Zn2Ga2O5 [#160], (10-10)-plane biaxial strain: -3% by HSE => lattice strain Δd/d_0 of the (10-10) planes 3.711 %